HSE06, as a correction to r²SCAN+rVV10 predicts that a (010)-oriented monoclinic GaAc2N3 surface in C2/c has a HSE06 ionization potential of the most stable surface of 2.48 eV and a surface HSE06 electron affinity of -0.21 eV.